## CoNi2 [Immm]
r²SCAN results
interband ε2 (0.5 eV): 73
interband ε2 (0.75 eV): 63
interband ε2 (1 eV): 42
interband ε2 (1.25 eV): 35
interband ε2 (1.5 eV): 26
interband ε2 (2 eV): 23

## Fm-3m Pt(111) grown on Fm-3m NiSi2(111)
r²SCAN+rVV10 results
work of separation: 4.07 J/m²
shortest distance across: 2.24 Å
contact potential: 1.19 eV